Simulation summary

Within DFT-r2SCAN, hexagonal HfFe6Ge6 in #191 is found to have a reflectance (450 nm) of 47 %, a reflectance (550 nm) of 51 %, a reflectance (633 nm) of 53 % and a reflectance (650 nm) of 52 %.

tetragonal Sc5Rh4Pt in #123 was studied in DFT-r2SCAN, where its reflectance (450 nm) equals 28 %, its reflectance (550 nm) equals 46 %, its reflectance (633 nm) equals 58 % and its reflectance (650 nm) equals 60 %.

orthorhombic Sm2Ru3Ge5 in #72 was studied in DFT-r2SCAN, where its reflectance (450 nm) equals 42 %, its reflectance (550 nm) equals 45 %, its reflectance (633 nm) equals 44 % and its reflectance (650 nm) equals 44 %.

rhombohedral SrIr3Si7 in #167 was studied in DFT-r2SCAN, where its reflectance (450 nm) equals 45 %, its reflectance (550 nm) equals 43 %, its reflectance (633 nm) equals 44 % and its reflectance (650 nm) equals 44 %.